Simulation summary

r2SCAN run on ScPd4Au3 (space group I4/mmm) finished: reflectance at a wavelength of 450 nm = 62 %, reflectance at a wavelength of 550 nm = 58 %, reflectance at a wavelength of 633 nm = 60 %, reflectance at a wavelength of 650 nm = 61 %
r2SCAN run on LiLa4CuO8 (space group Cmmm), (111) surface finished: surface formation energy = 1.13 J/m^2
r2SCAN run on Zr5Ta (space group No. 8) finished: tantalum electric field gradient (Vzz) = -7.20 ×10²¹ V/m², η of the EFG at Ta = 0.69, magnitude of the Ta quadrupole coupling constant = 552 MHz, position of the highest-frequency peak in the tantalum NQR spectrum = 112 MHz
r2SCAN run on Y6FeSn2 (space group P-62m) finished: size of the spin moment per yttrium atom with spin-orbit interaction included = 0.28 μB, size of the spin moment per iron atom with spin-orbit interaction included = 2.93 μB, net spin moment μS from a spin-orbit calculation = 1.07 μB per formula unit
r2SCAN run on HfTi2S (space group No. 63) finished: density of states at the Fermi energy including spin-orbit interaction = 0.60 per eV per atom, cohesive energy with SOC = 5.49 eV atom⁻¹
HSE06 run on LaZnPS (space group No. 166) finished: effective mass of electrons = 0.22 mₑ
r2SCAN run on TaPdAl (space group I4mm) finished: plasma frequency ωp = 4.15 eV, RMS Fermi velocity = 5.24 ×10⁵ m/s, product of resistivity and mean free path = 16.6 ×10⁻¹⁶ Ω m², lowest plasma frequency ωp = 3.77 eV, maximum Drude plasma frequency = 4.33 eV, resistivity scaling figure of merit ρλ for the best axis = 14.2 ×10⁻¹⁶ Ω m²
r2SCAN run on Zn2TiF8 (space group C2/m) finished: K/G = 2.74, longitudinal elastic wave velocity (vl) = 5.23 km/s, shear sound velocity = 2.59 km/s, Debye-averaged speed of sound = 2.91 km/s, ΘD = 381 K, minimum phonon thermal conductivity = 1.1 W/(m K)
rVV10+SOC run on ordered Mg0.5Hg0.5S0.25Te0.75 (space group No. 25) finished: lowest q = 0 optical phonon frequency ν_opt (minus sign if imaginary) = 18.37 1/cm
r2SCAN run on YAuZnGa2 (space group I-4m2) finished: hyperbolic bandwidth = 0.00 eV, mean ε2 over 800–2500 nm (interband only, no Drude term) = 21
HSE06 run on K2EuP4O12 (space group I-4) finished: theoretical band gap = 2.83 eV
PBEsol run on BaAg3Si (space group No. 107) finished: heat of formation = -0.22 eV atom⁻¹
r2SCAN run on BaTiPoO6 (space group No. 163) finished: effective mass of electrons = 0.77 mₑ
r2SCAN run on Hf2CuGe2 (space group No. 12) finished: atomic volume = 16.7 Å3/atom
r2SCAN run on TaNb2Mn3 (space group No. 123), (100) face, outermost layer TaNb2, subsurface 3 Mn finished: vacuum work function = 4.39 eV
r2SCAN run on Hf3Co2Rh (space group No. 65) finished: CIELAB lightness L* = 72, a* (CIELAB colour) = 1, b* value = -1, C*ab = 1
r2SCAN run on WRh2Zn (space group No. 123) finished: atomic volume = 14.0 Å3/atom
r2SCAN run on calcium nitride chloride (space group No. 166), calculated at 600 K finished: 3rd-order/2nd-order force ratio in percent for thermal displacements with classical statistics = 22, percentage contribution of four-phonon processes to the scattering of heat-carrying phonons = 18, percentage of lattice thermal conductivity from wave-like tunnelling = 8
r2SCAN+U run on NiVO4 (space group No. 8) finished: shear modulus μ = 52.3 GPa, modulus of elasticity = 137 GPa, Poisson's ratio = 0.31, theoretical density = 4.86 g/cc, bulk modulus = 99.8 GPa, AU = 4.3
DD-r2SCANH with spin-orbit coupling run on Cu3MoAsSe3 (space group No. 28) finished: offset of the lowest direct gap above the band gap computed with DD-r²SCANH = 0.07 eV
PBEsol run on Heusler ZrAu2In (space group No. 225), Zn_Au, 1 out of 16 (remark: doubtful) finished: substitutional energy = 0.92 eV
r2SCAN run on Ba2ZnIn3Ga4 (space group No. 115) finished: ρλ along the worst axis = 39.1 ×10⁻¹⁶ Ω m²
HSE06+SOC run on Sc2TeS2 (space group No. 71) finished: thermoelectric power of the undoped crystal at 900 K = 192 uV/K
r2SCAN run on HfZr5Rh6 (space group No. 12) finished: reflectance at a wavelength of 450 nm = 43 %, reflectance at a wavelength of 550 nm = 50 %, reflectance at a wavelength of 633 nm = 54 %, reflectance at a wavelength of 650 nm = 55 %